VPd2 on ZnO(0001) by r²SCAN → interface energy per unit area 0.65 J m⁻²
VNi3–β-Ga2O3 (001) interface by r²SCAN → interface energy per unit area 1.93 J m⁻²
Ti2Pd on InGaAs2(001) by r²SCAN → interface energy per unit area 0.19 J m⁻²
PdGa–InAlAs2 (001) interface by r²SCAN → interface energy per unit area 1.05 J m⁻²
Rh2P on β-Ga2O3(001) by r²SCAN → interface energy per unit area 1.92 J m⁻²
BePd on 4H-SiC(0001) by r²SCAN → interface energy per unit area 1.62 J m⁻²
Ni3B–AlGaSb2 (001) interface by r²SCAN → interface energy per unit area 0.72 J m⁻²
PdCoO2–AlN (0001) interface by r²SCAN → interface energy per unit area -3.71 J m⁻²